First-principles data

## monoclinic Tl2PuO2F4 (space group C2/m)
r²SCAN+U results
number of electrons in occupied 5f states per Pu atom: 4.7
mean energy of the filled plutonium 5f states measured from the valence band edge: -1.72 eV
number of electrons in occupied 2p states per O atom: 4.2
mean energy of the filled oxygen 2p states measured from the valence band edge: -2.72 eV
number of electrons in occupied 2p states per F atom: 5.5
mean energy of the filled fluorine 2p states measured from the valence band edge: -2.42 eV